Simulation summary

## As2Ga3InPSb (space group Pmm2)
r²SCAN+D3(BJ) results
volume of the conventional unit cell (8 atoms): 196.4 Å³

## WTe2 (space group Pnma)
rVV10 results
unit-cell volume (Z = 4): 324.7 Å³

## CuMnS2 (space group Cm)
r²SCAN results
unit cell volume: 138.9 Å³
number of atoms in the cell: 8

## SbTe2 (space group P-3m1)
r²SCAN+D4 results
volume of the conventional unit cell (Z = 1): 96.42 Å³

## AsB3NP (space group P3m1)
GGA-PBE results
cell volume V: 63.70 Å³
number of formula units Z: 1

## Hg5S4Se (space group Immm)
LDA results
unit cell volume (20 atoms): 407.0 Å³

## KLaO6Ti2 (space group Amm2)
GGA-PBEsol results
unit cell volume (Z = 2): 234.8 Å³

## C4CoSc3 (space group Immm)
PET-OMat-S (machine-learned potential) results
cell volume V: 178.4 Å³
number of formula units Z: 2

## Mn2OsPdSb2 (space group P-4m2)
GGA-PBE results
volume of the unit cell (6 atoms): 116.2 Å³

## BaSr2Ca (space group Fm-3m)
r²SCAN results
volume of the unit cell (16 atoms): 861.3 Å³

## Ba4P4Si (space group P-43n)
HSE results
cell volume: 2220 Å³
number of atoms in the cell: 72
volume per atom: 30.84 Å³

## C3Nb4 (space group Pm-3m)
r²SCAN results
unit cell volume (7 atoms): 87.99 Å³

## Ni3Sn-type Al3La (space group P6_3/mmc)
vdW-DF2 results
cell volume (8 atoms): 189.6 Å³
volume per atom: 23.70 Å³

## MgS2TeZn2 (space group Imm2)
r²SCAN results
volume of the conventional unit cell: 282.5 Å³
number of atoms in the cell: 12
volume per atom: 23.54 Å³

## F5GaRb2 (space group P4/mmm)
r²SCAN results
conventional cell volume (8 atoms): 149.8 Å³

## HgSeTe4Zn4 (space group I4mm)
r²SCAN results
unit cell volume: 505.9 Å³
number of formula units Z: 2